According to SevenNet-0 (machine-learned potential), AuCuHgSnTe4 (space group I-4) has a unit-cell volume (16 atoms) of 525.2 Å³.
At the r2SCAN level, hexagonal LiAuGa (space group P-62m) shows a volume of the conventional unit cell (Z = 3) of 144.5 Å³.
At the SevenNet-l3i5 (machine-learned potential) level, Li3NpO4 (space group Fmmm) shows a unit cell volume (64 atoms) of 680.0 Å³.
According to MS2, tetragonal BaFe2As2 (space group I4/mmm) has a unit cell volume of 190.2 Å³, a number of atoms in the cell of 10 and a volume per atom of 19.02 Å³.
According to GFN1-xTB (tight binding), tetragonal ordered In0.5Ga0.5N (space group P-4m2) has a unit cell volume (4 atoms) of 59.34 Å³ and a volume per atom of 14.83 Å³.
According to r2SCAN, tetragonal AgZn2InS4 (space group I-4) has a unit cell volume of 349.8 Å³, a number of formula units Z of 2 and a volume per atom of 21.86 Å³.
At the SevenNet-l3i5 (machine-learned potential) level, hexagonal Sc3Pt2Ag3 (space group P-62m) shows a unit cell volume of 156.7 Å³ and a number of atoms in the cell of 8.
According to PBEsol, Ba2Bi3 (space group Immm) has a unit cell volume of 375.5 Å³, a number of formula units Z of 2 and a volume per atom of 37.55 Å³.
At the LDA level, cubic ZnAl (space group Pm-3m) shows a unit-cell volume (2 atoms) of 30.06 Å³.
At the r2SCAN level, orthorhombic Co3Cu (space group Pmmn) shows a unit cell volume (Z = 2) of 87.49 Å³.
At the HSE06 level, Cs2SrF4 (space group I4/mmm) shows a unit cell volume (Z = 2) of 341.3 Å³.
At the SevenNet-0 (machine-learned potential) level, tetragonal Zr2PtNi3In2 (space group P-4m2) (remark: doubtful: it relaxed to a cell whose proportions differ from the given one's by over 8%) shows a volume of the conventional unit cell (Z = 1) of 131.9 Å³.
According to PBE0-1/3, rhombohedral Cs3Ga3SbAs2H3 (space group R3) has a conventional cell volume (hexagonal axes) of 924.1 Å³ and a number of atoms in the cell of 36.
According to r2SCAN, YRhIn (space group P-62m) has a unit cell volume (9 atoms) of 190.2 Å³ and a volume per atom of 21.13 Å³.
At the PBEsol level, orthorhombic TaAsS (space group Immm) shows a unit cell volume (12 atoms) of 204.1 Å³.
According to MACE-MPA-0 (machine-learned potential), tetragonal barium titanate has a unit-cell volume (5 atoms) of 67.18 Å³.
According to r2SCAN, InVMoO7 (space group P63) has a volume of the unit cell (Z = 2) of 379.2 Å³.
According to GFN1-xTB (tight binding), rhombohedral In3Al4P4As3 (space group R3m) has a cell volume (hexagonal axes) of 993.0 Å³ and a number of atoms in the cell of 42.
According to HSE06+D3(BJ), trigonal WReS3Se (space group P3m1) has a conventional cell volume (Z = 1) of 101.9 Å³.
At the PBEsol level, CsFeF6 (space group R-3m) shows a unit cell volume (hexagonal axes) of 408.3 Å³ and a number of atoms in the cell of 24.
At the AM05 level, Hf2SSeTe2 (space group Imm2) shows a unit cell volume of 332.1 Å³, a number of atoms in the cell of 12 and a volume per atom of 27.67 Å³.
At the r2SCAN+SOC level, rhombohedral SrSnF6 (space group R-3) shows a volume of the conventional unit cell (hexagonal axes) of 316.2 Å³, a number of formula units Z of 3 and a volume per atom of 13.17 Å³.
At the HSE06 level, monoclinic Tl2HfCl4Br2 (space group C2/m) shows a unit cell volume of 577.0 Å³ and a number of atoms in the cell of 18.
At the PBEsol level, cubic KVN2 (space group Fd-3m) shows a unit cell volume (32 atoms) of 551.8 Å³.
According to PBE, delafossite copper aluminum oxide (space group R-3m) has a volume of the unit cell (hexagonal axes, 12 atoms) of 123.1 Å³.
At the r2SCAN+U+rVV10 level, LiV(HPO4)2 (space group P21212) shows a unit-cell volume (Z = 2) of 275.2 Å³ and a volume per atom of 9.830 Å³.
According to SevenNet-0+D3(BJ) (machine-learned potential), trigonal SrGaGeH (space group P3m1) has a cell volume V of 74.62 Å³ and a number of atoms in the cell of 4.
According to PET-OMat-S (machine-learned potential), trigonal Mg2SnZn3S3Se3 (space group P31m) has a volume of the conventional unit cell (Z = 1) of 297.5 Å³ and a volume per atom of 24.79 Å³.
According to rev-vdW-DF2, trigonal Nb3TeI6Br (space group P3m1) has a volume of the unit cell (11 atoms) of 343.6 Å³.
At the r2SCAN level, Ti2ZrMoC4 (space group R3m) shows a unit cell volume (hexagonal axes, Z = 3) of 260.6 Å³.
According to r2SCAN+rVV10, trigonal Mg3BiSb (space group P3m1) has a volume of the conventional unit cell (Z = 1) of 133.6 Å³.
At the PBE level, trigonal Ni2In3 (space group P-3m1) shows a conventional cell volume (Z = 1) of 91.80 Å³.